First-principles data

PBEsol gives A15 V3Co a conventional cell volume of 96.74 Å³ and a number of formula units Z of 2.
r²SCAN predicts that Sr3Al2TaO9 in P-3m1 has a conventional cell volume of 173.2 Å³ and a number of formula units Z of 1.
r2SCAN+SOC gives Nb2WZn in P4/mmm a conventional cell volume (4 atoms) of 65.88 Å³.
r²SCAN gives Y3Co2Ge4 in C2/m a conventional cell volume of 338.8 Å³, a number of formula units Z of 2 and a volume per atom of 18.82 Å³.